Simulation summary

SnNb2O5 (#12) was studied in r²SCAN+rVV10, where its calculated density equals 5.18 g/cm³, its energy above the convex hull of competing phases equals 81 meV/atom, its crystal binding energy relative to isolated atoms equals 6.39 eV/atom and its DOS(EF) equals 0.13 per eV per atom. Within HSE06, CsCaSbCl6 (#149) ((0001) plane strained biaxially by +1%) is found to have a strong-absorption edge at α = 10 × 10⁴ cm⁻¹ of 4.482 eV, a 589 nm reflectivity of 7.647 %, an index of refraction n for 589 nm light of 1.764, an imaginary refractive index (589 nm) of 0.000, an index of refraction n for 193 nm light of 2.376 and an imaginary refractive index (193 nm) of 0.609. LaCr4Se8 (#166) (FM state) was studied in HSE06, where its maximum local spin moment equals 3.179 Bohr magnetons. Within r2SCAN, the (10-1) surface of ScAl3N4 (Cm) is found to have an E_surf of 1.9 J/m^2.